Simulation summary

OsAl7Y24O48 (Cm, #8) by PBE0 -> unit cell volume 2090 Å³, number of atoms in the cell 160
GaPdLa2 (P4/mmm, #123) by DFT-PBEsol -> unit cell volume 98.60 Å³, number of formula units Z 1, volume per atom 24.65 Å³